DFT results

crystal	space group	theory	result
GeTi2O6	C222	r2SCAN meta-GGA	conventional cell volume 338.7 Å³; number of formula units Z 2; volume per atom 18.82 Å³
Cr2HfTaC2N2	C2/m	SevenNet-0 (machine-learned potential)	conventional cell volume (Z = 4) 322.0 Å³
LaScOs	P4/nmm	HSE12	conventional cell volume 139.6 Å³; number of atoms in the cell 6; volume per atom 23.26 Å³
ZrP2	Pnma	MACE-MPA-0 (machine-learned potential)	conventional cell volume (Z = 4) 194.7 Å³